First-principles data

r2SCAN run on Zr₅RhSb₃ (space group P6₃/mcm) finished: electron occupation of the 5p subshell per antimony atom = 3.6, centroid of the occupied Sb 5p PDOS (E_F = 0) = -3.71 eV